Calculated properties

Formula	Symmetry	Case	Theory	Energy relative to the unstrained cell [meV/atom]	Mean in-plane stress, positive in tension [GPa]
monoclinic Ga₂InSeTe₂	Cm, no. 8	-1.5% isotropic strain within the (001) plane	rVV10	2.703	-0.930